First-principles data

| Crystal | Symmetry | Case | Method | Remark | Result |
|---|---|---|---|---|---|
| AlBP₂ | P4̄m2, tetragonal | at 12 GPa | PBEsol on HSE06 bands+SOC | doubtful | one-third of the trace of the electron mobility tensor at 300 K 317.1 cm²/(V s); electron mobility (⊥ c, 300 K) 282.4 cm²/(V s); electron mobility μe in the c direction at 300 K 386.4 cm²/(V s); hole mobility μh along [001] at 300 K 533.9 cm²/(V s) |
| ordered Cd₀.₅Zn₀.₅Se | P4̄m2, tetragonal | -1% biaxial strain in the (001) plane | PBEsol on HSE06 bands+SOC | - | one-third of the trace of the electron mobility tensor at 300 K 731.7 cm²/(V s); electron mobility (strain-plane average, 300 K) 731.1 cm²/(V s); μe at 300 K (⊥ strained plane) 732.9 cm²/(V s); orientation-averaged mobility of holes at 300 K 77.72 cm²/(V s); average hole mobility in the strained plane at 300 K 88.44 cm²/(V s); hole drift mobility perpendicular to the plane of strain (T = 300 K) 56.27 cm²/(V s) |
| YSc2AlN4 | Cmmm | - | PBEsol on HSE06 bands+SOC | doubtful | one-third of the trace of the electron mobility tensor at 300 K 675.2 cm²/(V s); electron mobility (strain-plane average, 300 K) 627.9 cm²/(V s); μe at 300 K (⊥ strained plane) 769.7 cm²/(V s); orientation-averaged mobility of holes at 300 K 357.9 cm²/(V s); average hole mobility in the strained plane at 300 K 428.3 cm²/(V s); hole drift mobility perpendicular to the plane of strain (T = 300 K) 217.2 cm²/(V s) |